OFR2 gives Sr2AuZn in R3m, rhombohedral a volume of 33.7 Å³/atom.
DFT (PBEsol) predicts that MgCoPI in Pmm2, orthorhombic (remark: doubtful: it relaxed to a cell whose proportions differ from the given one's by over 8%) has a density of states within about 0.2 eV of the Fermi level of 0.662 states/eV per atom, a mean Fermi velocity of 3.454 10⁵ m/s, a spin polarisation near the Fermi level of -14.18 % and a largest spin moment on one atom of 1.275 μB.
r2SCAN+rVV10 with HSE06 band edges predicts that interstitial Li in Te in R-3 (in the growth that favours it most) has a formation energy with Fermi level at valence band top (charge +1) of -0.41 eV and a formation energy with Fermi level at valence band top (charge 0) of 0.48 eV.
DFT (r2SCAN) predicts that RaAlSi5O2N7 in P1, triclinic has a field gradient Vzz (Ra) of -11.7 ×10²¹ V/m², a field gradient's asymmetry (Ra) of 0.17, a field gradient Vzz (Al) of 0.51 ×10²¹ V/m², a field gradient's asymmetry (Al) of 0.94, a quadrupole coupling size (Al) of 1.81 MHz and a highest NQR line (Al) of 0.483 MHz.